DFT results

Formula  Symmetry  Theory  m*_DOS (electrons) [m_0]  CB effective density of states at 300 K [cm⁻³]  E_CB2 − E_CB1 [eV]  Effective mass (holes) [m_0]  Valence-band density-of-states effective mass [m_0]  Valence-band effective DOS at 300 K [cm⁻³]
tetragonal BaScS2F  P4/mmm, tetragonal  r2SCAN  0.62  1.2e+19  0.68  0.60  0.75  1.6e+19
trigonal Ba2Cd2O2SeS  P3m1, trigonal  r²SCAN+rVV10  0.27  3.6e+18  0.56  1.1  2.4  9.5e+19